Calculated properties

vdW-DF gives BaCa2Cu2Ga2 (R-3m) (remark: doubtful: it relaxed to a cell whose proportions differ from the given one's by over 8%) a cell volume V (hexagonal axes, Z = 3) of 587.2 Å³.
r2SCAN meta-GGA gives In3N (P-4m2) a cell volume V (8 atoms) of 168.6 Å³ and a volume per atom of 21.08 Å³.
vdW-DF3-opt1 predicts that Zr2SnS6 (C2/m) has a cell volume V (Z = 2) of 406.9 Å³ and a volume per atom of 22.61 Å³.
DFT-LDA gives Si2CGe (Pmm2) a cell volume V of 59.81 Å³ and a number of atoms in the cell of 4.
r2SCAN meta-GGA gives GeSi5C5Sn (P3m1) a cell volume V of 151.2 Å³ and a number of atoms in the cell of 12.
BEEF-vdW gives beta-moly disilicide a cell volume V (9 atoms) of 121.4 Å³.
DFT (PBEsol) gives CoNiGe2 (P21/m) a cell volume V (8 atoms) of 100.3 Å³ and a volume per atom of 12.54 Å³.
r2SCAN meta-GGA gives Sc2Ni6C (P4/mmm) a cell volume V of 105.8 Å³ and a number of formula units Z of 1.
DFT (PBE) gives Sn2Si2Ge3C (Cm) a cell volume V (Z = 2) of 353.6 Å³.
DFT (PBEsol) gives NaLiLa2Ti4O12 (I4/mmm) a cell volume V of 459.6 Å³ and a number of formula units Z of 2.
r2SCAN meta-GGA gives Mo3GeSi2 (P4/mmm) a cell volume V of 85.68 Å³ and a number of formula units Z of 1.
rVV10 predicts that TiReS2Te2 (P3m1) has a cell volume V (6 atoms) of 138.8 Å³.
DFT (PBE) gives Sn2Si6Ge5C3 (C2) a cell volume V (Z = 2) of 597.2 Å³.
PBE+D3(BJ) predicts that magnesium dibromide (R-3m) has a cell volume V (hexagonal axes) of 237.4 Å³ and a number of atoms in the cell of 9.
DFT (PBEsol) predicts that MgYAlPb2 (P3m1) has a cell volume V (Z = 1) of 133.4 Å³ and a volume per atom of 26.69 Å³.
r2SCAN meta-GGA gives KGeAs (P63mc) a cell volume V (Z = 2) of 163.4 Å³ and a volume per atom of 27.24 Å³.
DFT (PBEsol) gives VZn5Ag2 (I4/mmm) a cell volume V (Z = 2) of 230.7 Å³ and a volume per atom of 14.42 Å³.
HSE06 hybrid DFT predicts that Sr2Ca(BO3)2 (C2/m) has a cell volume V of 277.4 Å³ and a number of atoms in the cell of 22.
DFT (PBE) gives L21 FeCo2In a cell volume V (16 atoms) of 213.7 Å³.
MS1 gives TaCuGe2 (P4/mmm) a cell volume V of 59.75 Å³, a number of formula units Z of 1 and a volume per atom of 14.94 Å³.
PET-MAD-S 1.6 (machine-learned potential) predicts that TaRuAl (Amm2) has a cell volume V (Z = 8) of 366.9 Å³.
SevenNet-0 (machine-learned potential) predicts that cadmium(II) telluride (Pnma) has a cell volume V of 294.3 Å³ and a number of atoms in the cell of 8.
r2SCAN+D3(BJ) gives Y2GeMoO8 (I-4) a cell volume V (Z = 2) of 283.7 Å³.
DFT (PBEsol) predicts that LuPd2Au (C2/m) has a cell volume V of 134.1 Å³, a number of formula units Z of 2 and a volume per atom of 16.77 Å³.